According to PET-MAD-S 1.6 (machine-learned potential), Ag1 La1 Si1 (space group I41md) has a conventional cell volume (Z = 4) of 284.2 Å³. According to SevenNet-0 (machine-learned potential), Al2 Lu1 O6 Sc1 (space group P4/mmm) has a conventional cell volume (10 atoms) of 98.59 Å³. According to r²SCAN+U, Cu1 K5 O4 (space group Cc) has a cell volume (40 atoms) of 775.6 Å³. According to r2SCAN meta-GGA, Cu2 Hg1 Pb1 S1 Se3 (space group Cm) has a unit-cell volume of 394.7 Å³ and a number of atoms in the cell of 16. According to r²SCAN+rVV10, CaYSbTe (space group P4/mmm) has a unit cell volume of 122.2 Å³ and a number of formula units Z of 1. According to MACE-MPA-0 (machine-learned potential), Ti2TaOs (space group P4/mmm) has a unit-cell volume of 64.28 Å³ and a number of atoms in the cell of 4. At the r2SCAN meta-GGA level, Al1 Ca2 S5 Sc1 (space group Cmc21) shows a cell volume V (36 atoms) of 759.6 Å³ and a volume per atom of 21.10 Å³. At the r2SCAN meta-GGA level, Cu1 Mg1 Pd1 (space group Pnma) shows a unit cell volume (Z = 4) of 173.5 Å³. At the revPBE level, In1 Na1 Se2 (space group R-3m) shows a conventional cell volume (hexagonal axes, Z = 3) of 309.2 Å³ and a volume per atom of 25.77 Å³. According to DFT (PBEsol), ordered In0.4Ga0.4Al0.2N (space group R3m) has a volume of the unit cell (hexagonal axes, 30 atoms) of 383.5 Å³. At the DFT (PBEsol) level, TiSi3C4 (space group P3m1) shows a volume of the unit cell of 87.67 Å³, a number of atoms in the cell of 8 and a volume per atom of 10.96 Å³. At the DFT (PBE) level, Sb2 Sn2 Ti3 (space group C2/m) shows a unit cell volume (Z = 2) of 326.5 Å³.